r2SCAN+U predicts that triclinic Sr6Ca2CuCo7O24 (P1) has a J_s of 0.49 T and a Fermi-level spin polarization of -6 %. r2SCAN+rVV10 gives C13H11Cl2CuN3OS (P-1) a J_s of 0.033 T. DFT (r2SCAN) predicts that tetragonal Fe14AlSi (P4/mmm) has a J_s of 2.20 T and a Fermi-level spin polarization of -36 %. r2SCAN+rVV10 gives monoclinic La6IrSe5 (C2/m) a J_s of 0.032 T and a Fermi-level spin polarization of -36 %. r2SCAN+U predicts that monoclinic Sr5Fe4WO15 (C2/m) has a J_s of 0.31 T. r2SCAN+rVV10 predicts that monoclinic Tl3AcNp2Te6 (C2/m) has a J_s of 0.21 T. r2SCAN+U+rVV10 predicts that Na5VCl8 (Cmmm) has a J_s of 0.070 T. DFT (r2SCAN) gives rhombohedral Ba6Co2ON6 (R-3) a J_s of 0.22 T and a Fermi-level spin polarization of 97 %. DFT (r2SCAN) predicts that Zr2MnSi2 (P4/mbm) has a J_s of 0.37 T and a Fermi-level spin polarization of -39 %. DFT (r2SCAN) gives Ni2Ir (Pnma) a J_s of 0.77 T and a Fermi-level spin polarization of -42 %. r2SCAN+U predicts that orthorhombic Rb2Cr2O(AsO4)2 (Pnma) has a J_s of 0.077 T. DFT (r2SCAN) predicts that monoclinic LiCa2RuO6 (P2_1/c) has a J_s of 0.10 T and a Fermi-level spin polarization of 100 %.